Computed values

Ba2B10O17 (P-1), neutral Ba vacancy, site 2i at 0.23 0.48 0.21, Ba-rich by r2SCAN -> unrelaxed formation energy 12.21 eV, change of net moment 2 μB
AgZnInTe3 (Cm, no. 8), Zn-on-In antisite defect, at the allowed chemical potentials that minimize its formation energy by r2SCAN+rVV10 with HSE06 band edges -> formation energy with Fermi level at valence band top (charge 0) 0.43 eV, formation energy with Fermi level at valence band top (charge -1) 0.46 eV
Cu2SiSe3 (Cc, no. 9) by r2SCAN -> electronic permittivity by r2SCAN 10.22
Cd4SnSe5 (I4/mmm) by r2SCAN -> density 6.705 g/cm³, mean distance to the nearest neighbour 2.833 Å, lattice constant a 4.077 Å, lattice constant c 28.70 Å, mean distance from the Se site to its 6 nearest neighbours 2.879 Å
Ga4TeSe3 (Cm, no. 8) by HSE06+D3(BJ) -> calculated smallest direct gap 1.540 eV
RuGe2 (C2/m, no. 12), uniaxial [100] strain of -0.5% by PBEsol -> volume 15.3 Å³/atom
V2Pt2Se5Te3 (P3m1, no. 156), moments aligned ferromagnetically by mBEEF (remark: doubtful: it includes the strain energy of another functional's geometry) -> formation energy -0.45 eV/atom
VAg8 (I4/mmm, no. 139), moments aligned ferromagnetically by r2SCAN -> magnetic moment 0.40 μB/atom
LaPt4Pd (F-43m) by r2SCAN -> formation energy -0.75 eV/atom
SrCaMgAs2 (Cmc2_1, no. 36), neutral As vacancy, 4a position, fractional coordinates 0, 0.17, 0.55, arsenic-rich environment by r2SCAN+rVV10 -> unrelaxed formation energy 4.38 eV
HeZn6O6 (Pm-3, no. 200) by r2SCAN -> formation energy -1.41 eV/atom
BeGeAsP (Cc, no. 9) by r2SCAN (remark: signs depend on the cell's orientation) -> Pockels coefficient (r23) -1.24 pm/V, Pockels coefficient (r13) 1.22 pm/V, Pockels coefficient (r42) -1.12 pm/V, Pockels coefficient (r51) 1.10 pm/V, Pockels coefficient (r11) -0.48 pm/V, Pockels coefficient (r62) 0.15 pm/V
MgRh2Si (P4/mmm, no. 123) by r2SCAN -> plasma frequency 4.98 eV, rms Fermi velocity 5.88 ×10⁵ m/s, resistivity times mean free path 14.5 ×10⁻¹⁶ Ω m², lowest plasma frequency 4.82 eV, highest plasma frequency 5.28 eV, resistivity times mean free path along best axis 9.79 ×10⁻¹⁶ Ω m²
Li2SiOS2 (Cmc2_1, no. 36) by r2SCAN shifted to the HSE06 gap -> onset of direct absorption at 1 per μm 5.37 eV, calculated onset above band gap 0.58 eV, onset of direct absorption at 10 per μm 5.83 eV, direct absorption at 589 nm 0.00 per μm, efficiency of an ideal solar cell 0.5 μm thick by direct absorption 0.0 %
Ni46Fe20Co19Ta15 amorphous alloy (at.%) by r2SCAN (remark: a learned potential made the glass) -> density 10.562 g/cm³, formation energy 0.002 eV/atom
galena (lead sulfide) (Fm-3m, no. 225), (100) face by HSE06, as a correction to r2SCAN+rVV10 -> surface ionisation energy by HSE06 4.18 eV, surface electron affinity by HSE06 at the most stable face 3.54 eV [measured: PbS (Fm-3m): surface ionisation energy = 5 eV (photoemission threshold), surface electron affinity = 4.6 eV (300 K)]